Calculated properties

Task: estimate the GGA-PBEsol result for Hf$_{2}$GeSn (R3m, no. 160).
Answer: conventional cell volume (hexagonal axes) 261.5 Å³ and number of formula units Z 3

Q: What does r²SCAN give for EuAcAl$_{3}$O$_{7}$ (europium actinium aluminum oxide) (P2$_{1}$, no. 4)?
A: The conventional cell volume (24 atoms) is 335.0 Å³.

Q: What does r²SCAN give for Ga$_{2}$GeSe (P$\bar{4}$m2, no. 115)?
A: The conventional cell volume is 95.12 Å³ and the number of atoms in the cell is 4.

Task: estimate the MACE-MPA-0 (machine-learned potential) result for MgZnO2 (P-6m2).
Answer: conventional cell volume (4 atoms) 46.16 Å³